Computed values

Formula  Symmetry  System  Theory  Mean of the two principal surface stresses (tension positive) [N/m]
Ni3Pt  P4/mmm  (102) surface, ending in Ni3Pt over Ni3Pt  DFT-r2SCAN  2.1
Zr10Al6O  P-31m  (0001) surface, ending in half a plane of Zr2O over Zr3Al3  DFT-r2SCAN  1.3
(011)-oriented alpha-calcium borohydride surface  Fddd, #70  terminated by B over 3 H  DFT-r2SCAN  0.0
(100)-oriented PPt5Sn surface  P4/mmm, #123  terminated by a half-occupied layer of Pt2Sn over Pt3P  DFT-r2SCAN  1.7
Ca6FeN5  P63/mcm  (10-12) surface, ending in Ca over N, Ca, N, Ca and N  DFT-r2SCAN  0.7
(101)-oriented marcasite-type ruthenium ditelluride surface  Pnnm, #58  terminated by Te over Ru  DFT-r2SCAN  -0.2
(041)-oriented B6Er2Re surface  Pbam, #55  terminated by B over 2 B  DFT-r2SCAN  2.6
Ca3Al2O6  I4/mmm  (001) surface, ending in O over Ca  DFT-r2SCAN  2.2